Computed values

As measured, MnP (Pnma) has a density of 5.706 g/cm³ (X-ray). According to r2SCAN, MnP [P63/mmc] has a crystallographic density Dx of 4.88 g/cm³, an energy above the lowest-energy combination of other phases of 60 meV per atom, an atomization energy per atom of 3.80 eV per atom and a DOS at the Fermi level of 0.38 per eV per atom.
According to HSE06 + spin-orbit coupling, electrons in Ge2SiO6 [C2/c] has a thermoelectric power (TEP) at 900 K with doping of 1e+18 per cubic centimetre of -545 uV/K, a thermoelectric power (TEP) at 900 K with doping of 1e+19 per cubic centimetre of -349 uV/K and a thermoelectric power (TEP) at 900 K with doping of 1e+20 per cubic centimetre of -165 uV/K.
According to r2SCAN, Ho5Si3B [P63/mcm] has a real part of the dielectric constant at a wavelength of 633 nm of 3.2 and a dielectric loss factor ε″ at 633 nm wavelength of 15.
According to PBEsol, La3Zn2Si [#65] has a longitudinal wave velocity of the polycrystalline aggregate of 3.692 km s⁻¹, a transverse wave speed cT in a polycrystalline solid of 1.887 km s⁻¹ and an elastic-constant Debye temperature TD of 215.8 K.
According to r2SCAN, Sr2RhSe3F [#62] has a calculated smallest valence-to-conduction band separation at the same k-point of 1.36 eV.
According to BLYP, HfCuIr2Co2Al2 [#115] has a density of states within about 0.2 eV of the Fermi energy of 0.369 states/eV per atom.
At the r2SCAN level, SrCrTeO6 [#163] shows a 1D u_rms(Sr) at 298 K of 0.091 Å, a 1D u_rms(Cr) at 298 K of 0.075 Å, a 1D u_rms(Te) at 298 K of 0.070 Å and a 1D u_rms(O) at 298 K of 0.092 Å.
At the r2SCAN level, Mg6IrAg2 [#164] shows an Ir 5d PDOS per atom integrated over occupied states of 8.8, a centroid of the occupied Ir 5d PDOS (EF = 0) of -2.03 eV, an Ag 4d PDOS per atom integrated over occupied states of 9.9 and a centroid of the occupied Ag 4d PDOS (EF = 0) of -5.45 eV.
According to the Bethe-Salpeter equation (on r2SCAN's bands), Ba2AgScO4 [#123] has a lowest singlet exciton binding energy from the Bethe–Salpeter equation of 0.587 eV, a singlet–triplet energy gap ΔEST of 116.6 meV, a lowest bright exciton oscillator strength for optimally polarised light of 0.9 per nm³, a first bright exciton's total oscillator strength of 0.30 per nm³, an energy difference ΔE between the first non-dark singlet state and the lowest singlet state of 75 meV and an energy offset ΔE of the lowest optically bright exciton from the lowest singlet state of 75 meV.
At the r2SCAN level, the (1 0 1) face of Ca4TiN4 [#2] (terminated by Ca over CaN, from the bulk band edges) shows a conduction band minimum below the vacuum level of 0.1 eV.
At the r2SCAN + spin-orbit coupling level, Cu2MnHfS4 [#121] shows a magnetocrystalline anisotropy constant of 0.17 MJ/m³ and a magnetocrystalline anisotropy energy of 0.17 meV per magnetic atom.
At the PBEsol level, CuHfF6 [R-3] shows a V/N of 15 A^3/atom.
At the r2SCAN level, RhIrCuSn [#216] shows a DOS(EF) (with SOC) of 0.37 per eV per atom.
At the r2SCAN+rVV10 level, C12H25Cl3CuN4 [#146] shows a DOS effective mass md* of the conduction band of 8.5 m_e, an effective density of states in the conduction band at room temperature of 6.2e+20 cm^-3, a separation between the lowest conduction band and the next one of the same spin of 3.17 eV, a separation between Ec↑ and Ec↓ of 3.20 eV, a hole mass of 4.5 m_e and a hole DOS mass mdh of 7.3 m_e.
According to r2SCAN+D3(BJ), PNO2F6 [#12] has a crystallographic density Dx of 2.796 g/cm³, an average distance from each atom to its closest neighbor of 1.472 Å, a cell angle beta (conventional cell) of 91.23 deg, a shortest F–X distance (X in the first shell) of 1.611 Å and a maximum distance from F to its first-shell neighbors of 1.622 Å.
According to r2SCAN, Ca5Ge3H [#140] has a DOS at the Fermi level of 0.45 per eV per atom.